With PET-OMat-S (machine-learned potential), we obtain for ScTaAl4 (F-43m) a unit cell volume (Z = 4) of 402.9 Å³.
Calculations on KNa2CuH4 (I-4) with r2SCAN yield a unit cell volume of 243.8 Å³ and a number of atoms in the cell of 16.
Calculations on Cu2Sn2PBi3 (C2) with PET-MAD-S 1.6 (machine-learned potential) yield a unit cell volume of 458.2 Å³ and a number of atoms in the cell of 16.
With HSE06, we obtain for Cd2Sn3O8 (C2/m) a unit cell volume (Z = 2) of 354.5 Å³.
With LDA, we obtain for ZrSSe (P3m1) a unit cell volume (9 atoms) of 202.2 Å³.
With r2SCAN, we obtain for La2Pd5GaO2 (I4/mmm) a unit cell volume (20 atoms) of 356.6 Å³ and a volume per atom of 17.83 Å³.
With PET-OMat-S (machine-learned potential), we obtain for BaZn2GaSi (I4mm) a unit cell volume (10 atoms) of 217.5 Å³.
With r2SCAN, we obtain for Li11CoGa4 (P-43m) a unit cell volume (16 atoms) of 243.0 Å³.